compound & space group & system & functional & electronic heat capacity coefficient γ [mJ/(mol K²)] \\
\hline
trigonal Co2FeHf3 & No. 164 & under +4.5% shear between [11-20] and [1-100] & PBEsol+DMFT & 23.832 \\
orthorhombic Fe3B4(010) slab & No. 71 & 4.4 Å slab & PBEsol+DMFT & 78.05 \\
trigonal ZrMo4S10 & No. 164 & - & PBEsol+DMFT & 12.33 \\
tetragonal ZnMnMg & No. 129 & - & PBEsol+DMFT & 8.499 \\
Y2TaNbSn2 & P-4m2 & +3% shear strain between [110] and [001] & PBEsol+DMFT & 19.050 \\
orthorhombic CoIr2Sc3(010) slab & No. 65 & 20.1 Å slab & PBEsol+DMFT & 15.558 \\
monoclinic Ir4Co4RhHf3 & No. 10 & with the lattice vectors of Ti3RhCo4Ir4 & PBEsol+DMFT & 39.18 \\
tetragonal TiPrGe & No. 129 & (100) plane strained biaxially by +0.8% & PBEsol+DMFT & 12.534 \\